Formula & Space group & Functional & Energy relative to the rutile phase [meV atom⁻¹] \\
\hline
beta-cristobalite silicon dioxide & I-42d & PET-MAD-S 1.6 (machine-learned potential) & -139.3 \\